CrVO3 [Ibca], transition: Curie; r2SCAN+U fit to orders; Curie-Weiss temperature from energy mapping: 29 K